First-principles data

DFT-r2SCAN gives anhydrite (calcium sulphate) a r2SCAN electronic dielectric constant of 2.59. As measured, CaSO4 (Cmcm) has an electronic permittivity of 2.5 (anhydrite, polycrystal, optical frequencies).